Simulation summary

Within DFT (r2SCAN), orthorhombic Nb<sub>3</sub>Pd<sub>2</sub>Rh<sub>3</sub> [Immm] is found to have an energy above hull of 51 meV/atom, a cohesive energy of 5.91 eV/atom, a states at Fermi level of 0.69 per eV per atom, an unenhanced Sommerfeld coefficient of 13.04 mJ/(mol K²) and a density of 10.82 g/cm³.

monoclinic C<sub>3</sub>NbSe<sub>6</sub>Ta<sub>5</sub> [Cm] was studied in PBEsol+DMFT, where its electronic heat capacity coefficient γ equals 7.18 mJ/(mol K²).

Within DFT (r2SCAN), tetragonal BSSe<sub>2</sub>Y<sub>4</sub> [I-4m2] is found to have an energy above hull of 56 meV/atom, a cohesive energy of 5.56 eV/atom, a states at Fermi level of 0.24 per eV per atom, an unenhanced Sommerfeld coefficient of 4.56 mJ/(mol K²) and a density of 5.17 g/cm³.

Within DFT (r2SCAN), α-ZnP2 [P43212] is found to have a vibrational entropy (50 K) of 5.4 J/(mol K), a vibrational entropy (100 K) of 20.1 J/(mol K), a vibrational entropy (200 K) of 50.1 J/(mol K), a vibrational entropy (298 K) of 73.8 J/(mol K), a vibrational entropy (600 K) of 121.8 J/(mol K) and a vibrational entropy (1000 K) of 159.0 J/(mol K). In experiments on it, the standard entropy is 60.2 J/(mol K) (tetragonal, 298 K).

Within DFT (r2SCAN), tetragonal B<sub>2</sub>SV<sub>5</sub> [I4/mcm] is found to have an energy above hull of 0.0 meV/atom, a cohesive energy of 5.68 eV/atom, a states at Fermi level of 0.50 per eV per atom, an unenhanced Sommerfeld coefficient of 9.36 mJ/(mol K²) and a density of 6.04 g/cm³.

Within PBEsol+DMFT, hexagonal AsNiPZr<sub>2</sub> [P6<sub>3</sub>/mmc] is found to have an electronic heat capacity coefficient γ of 2.025 mJ/(mol K²).

Within r²SCAN+rVV10, amorphous Al oxynitride with 39% N (remark: a learned potential made the glass) is found to have a vibrational entropy at 300 K of 1.49 k_B per atom and a zero-point energy of 93.1 meV/atom.

Within DFT (r2SCAN), rhombohedral IrLa<sub>2</sub>Rh<sub>3</sub> [R-3m] is found to have an energy above hull of 0.0 meV/atom, a cohesive energy of 5.96 eV/atom, a states at Fermi level of 0.39 per eV per atom, an unenhanced Sommerfeld coefficient of 5.58 mJ/(mol K²), a density of 11.49 g/cm³ and a formation energy with spin-orbit coupling of -0.744 eV/atom.

monoclinic Ca<sub>2</sub>Co<sub>2</sub>Ga<sub>3</sub> [C2/m] was studied in DFT (r2SCAN), where its energy above hull equals 122 meV/atom, its cohesive energy equals 3.45 eV/atom, its states at Fermi level equals 0.47 per eV per atom, its unenhanced Sommerfeld coefficient equals 7.70 mJ/(mol K²) and its density equals 5.24 g/cm³.

Within r²SCAN+rVV10, hexagonal AuCs<sub>3</sub>O [P6<sub>3</sub>/mmc] is found to have an isochoric heat capacity (50 K) of 83.0 J/(mol K), an isochoric heat capacity (100 K) of 104.5 J/(mol K), an isochoric heat capacity (200 K) of 117.5 J/(mol K), an isochoric heat capacity (298 K) of 121.5 J/(mol K), an isochoric heat capacity (600 K) of 124.0 J/(mol K) and an isochoric heat capacity (1000 K) of 124.5 J/(mol K).

Within r²SCAN+rVV10, monoclinic AgCaSe<sub>4</sub>Sn<sub>2</sub> [P2/m] is found to have an energy above hull of 72 meV/atom, a cohesive energy of 3.70 eV/atom, a states at Fermi level of 0.22 per eV per atom, an unenhanced Sommerfeld coefficient of 4.24 mJ/(mol K²), a density of 5.87 g/cm³ and a formation energy with spin-orbit coupling of -0.803 eV/atom.

trigonal O<sub>6</sub>Sn<sub>2</sub>Zr [P-31m] was studied in DFT (PBEsol), where its lowest optical phonon at the zone centre (negative if imaginary) equals 99.92 cm⁻¹, its mean electronic relative permittivity equals 4.751, its mean linear thermal expansion coefficient at 300 K equals 4.396 10⁻⁶/K, its mean Grüneisen parameter at 300 K equals 0.951, its heat capacity at constant pressure at 300 K equals 173.16 J/(mol K) and its entropy at 298.15 K equals 163.98 J/(mol K).

Within r²SCAN, quasi-harmonic to first order, at constant pressure, with the electrons' part, if any, SrTm2O4 [Pnma] is found to have a heat capacity at constant pressure at 300 K by r2SCAN of 147.7 J/(mol K).

ScMg2Sn3 [Cmmm] was studied in DFT (r2SCAN), where its energy above hull equals 81 meV/atom, its cohesive energy equals 3.16 eV/atom, its states at Fermi level equals 0.43 per eV per atom, its unenhanced Sommerfeld coefficient equals 6.12 mJ/(mol K²), its density equals 5.44 g/cm³ and its formation energy with spin-orbit coupling equals -0.286 eV/atom.

Ag2PuS3 [Immm] was studied in DFT (r2SCAN), where its energy above hull equals 17 meV/atom, its cohesive energy equals 3.94 eV/atom, its states at Fermi level equals 0.46 per eV per atom, its unenhanced Sommerfeld coefficient equals 6.54 mJ/(mol K²), its density equals 7.41 g/cm³ and its formation energy with spin-orbit coupling equals -0.964 eV/atom.

tetragonal CrO<sub>2</sub>Sb<sub>2</sub>Se<sub>3</sub> [I4/mmm] was studied in DFT (r2SCAN), where its energy above hull equals 373 meV/atom, its cohesive energy equals 3.42 eV/atom, its states at Fermi level equals 0.48 per eV per atom, its unenhanced Sommerfeld coefficient equals 9.12 mJ/(mol K²), its density equals 6.54 g/cm³ and its formation energy with spin-orbit coupling equals -0.681 eV/atom.